{"formula": "Co2O3", "sg": "R-3c", "case": "ion: Cu, by: interstitial, directions: 1", "xc": "a search for hops corrected in HSE06 (with a learned potential, which alone relaxed some or all structures)", "HSE06-calculated migration energy E_m of Cu_i along the easiest route [eV]": 3.55}